DFT results

We ran PET-OMat-S (machine-learned potential) on Ir2CoNi5Si8 (Pm) and found that its unit cell volume (Z = 1) is 204.9 Å³.

We ran OFR2 on Y2PtTe (R3m) and found that its unit cell volume (hexagonal axes) is 319.0 Å³, its number of atoms in the cell is 12 and its volume per atom is 26.59 Å³.

We ran r²SCAN+D3(BJ) on Ga7AlS8 (P3m1) and found that its unit cell volume is 344.7 Å³ and its number of formula units Z is 1.

We ran r2SCAN meta-GGA on LiYMgWN4 (I-4) and found that its unit cell volume is 202.1 Å³, its number of formula units Z is 2 and its volume per atom is 12.63 Å³.

When rhombohedral cesium germanium chloride is calculated with DFT (PBE), the unit cell volume (hexagonal axes) is 509.7 Å³ and the number of formula units Z is 3.

We ran r2SCAN meta-GGA on Ca2Hg7 (P-3m1) and found that its unit cell volume (Z = 1) is 220.5 Å³.

When Zr2WAu (P4/mmm) is calculated with DFT (PBEsol), the unit cell volume is 75.06 Å³ and the number of formula units Z is 1.

When In2GaAlN4 (P3m1) is calculated with CHGNet 0.3.0 (machine-learned potential), the unit cell volume (8 atoms) is 108.2 Å³.

When NbTaW2Si2 (Fmm2) is calculated with MACE-MPA-0 (machine-learned potential), the unit cell volume is 361.1 Å³ and the number of formula units Z is 4.

When LiCa2NTe (P4/mmm) is calculated with r2SCAN meta-GGA, the unit cell volume is 102.0 Å³ and the number of atoms in the cell is 5.

We ran MS-PBEl on TaAlF6 (Fm-3m) and found that its unit cell volume is 785.9 Å³ and its number of atoms in the cell is 32.

We ran r²SCAN+SOC on V9Ir (C2/m) and found that its unit cell volume is 264.5 Å³ and its number of formula units Z is 2.

We ran DFT (PBE) on Nb2MoCN2 (P3m1) and found that its unit cell volume is 64.76 Å³ and its number of atoms in the cell is 6.

When Sn2Si3 (R3m) is calculated with r2SCAN meta-GGA, the unit cell volume (hexagonal axes) is 771.6 Å³, the number of formula units Z is 6 and the volume per atom is 25.72 Å³.

When GaAl3N4 (P-43m) is calculated with PET-OMAD-S (machine-learned potential), the unit cell volume (8 atoms) is 85.69 Å³.

When Mg4Pd2GaAl (P-6m2) is calculated with r2SCAN meta-GGA, the unit cell volume is 143.8 Å³ and the number of formula units Z is 1.

We ran DFT (PBEsol) on YHfZn6 (P-6m2) and found that its unit cell volume (Z = 1) is 131.6 Å³.

We ran PET-MAD-S 1.6 (machine-learned potential) on In2Ga2SeTe3 (Cm) and found that its unit cell volume is 425.8 Å³ and its number of formula units Z is 2.

When ScGeSe3 (R-3) is calculated with HSE06+D3(BJ), the unit cell volume (hexagonal axes) is 703.7 Å³ and the number of formula units Z is 6.

We ran r²SCAN+rVV10 on CsAg2RuBr8 (P-1) and found that its unit cell volume is 352.6 Å³ and its number of formula units Z is 1.

When Ba2ZnO2Cl2 (C2/m) is calculated with DFT (PBEsol), the unit cell volume is 314.4 Å³, the number of atoms in the cell is 14 and the volume per atom is 22.46 Å³.

We ran DFT (PBEsol) on Zr4MoN4 (I4/m) and found that its unit cell volume (Z = 2) is 224.3 Å³.

When RePt3 (I4/mmm) is calculated with HSE06 hybrid DFT, the unit cell volume is 118.1 Å³ and the number of formula units Z is 2.

When Sn3Si5 (Amm2) is calculated with DFT (PBEsol), the unit cell volume is 399.2 Å³, the number of formula units Z is 2 and the volume per atom is 24.95 Å³.